Computed values

Within r²SCAN+rVV10, Sr₂Mg₄BiSb₃ [Amm2] (remark: doubtful: it includes the strain energy of another functional's geometry) is found to have an energy of mixing from SrMg2Bi2 and SrMg2Sb2 in the I4/mmm structure of 0.709 meV/atom.